DFT results

Compound, Space group, Functional, Volume per atom [Å³ per atom]
UPm₃K₃S₈, "R3̄m, #166", r2SCAN+rVV10, 28.7